First-principles data

MgPdSn (space group F-43m) / r2SCAN / width of the clear window above the lowest plasmon: 0.00 eV / width of the hyperbolic range of photon energy: 0.00 eV / chroma C*: 58 / lightness L*: 93 / redness a*: -14 / yellowness b*: 56